Simulation summary

[r2SCAN+U] V14Fe5O32 (P1, No. 1): volume = 10.8 Å^3/atom
[LDA] lanthanum diselenide (C2/m, No. 12): volume = 28.1 Å^3/atom
[r²SCAN] VCu2KS4 (Ama2, No. 40): volume = 22.1 Å^3/atom
[r²SCAN] RuNi3Ca2Ge4 (P-4m2, No. 115): volume = 16.4 Å^3/atom